formula, symmetry, method, magnetization M [μB/atom]
MAX-phase V2GaN, -, r²SCAN, 0.00
Ta6FeAs2, "P-62m, No. 189", r²SCAN, 0.00
Y2ThUAs4, "P2/m, No. 10", r2SCAN+rVV10, 0.00
Mg3MnN3, Cmcm, r²SCAN, 0.00